Calculated properties

compound, space group, system, method, remark, result
Ga1 Sn3 Sr2 Zn4, P-4m2, "neutral Zn-site vacancy (site 3 of 3), 30-atom simulation cell", TM, -, density of states within about 0.4 eV of the Fermi level 0.311 states/eV per atom
Ni5 Pt3, Cmmm, -, r²SCAN, -, density of states within about 0.4 eV of the Fermi level 1.100 states/eV per atom; spin polarisation near the Fermi level -66.67 %; largest spin moment on one atom 0.931 μB
Pd1 Sr2 Zn1, R3m, "neutral Zn self-interstitial, 28-atom simulation cell", GGA-PBEsol, -, density of states within about 0.4 eV of the Fermi level 0.633 states/eV per atom
Hf3 Pd4 Si4, Immm, keeping the Nb3Pd4Si4 lattice, r²SCAN, "doubtful: the average over energy may be far from the value at the Fermi level itself, and can even change the other way", density of states within about 0.4 eV of the Fermi level 0.296 states/eV per atom